Calculated properties

When Ba2ScIrO6 (space group Fm-3m) is calculated with DFT-r2SCAN, the exothermicity of the CO₂ uptake reaction is 1.47 eV per molecule and the gravimetric CO₂ uptake in the first step is 9.7 %.